Calculated properties

compound & symmetry & functional & magnetic moment per formula unit [μB] \\
\hline
MnGa2 & P-1 & r2SCAN+rVV10 & 0.00 \\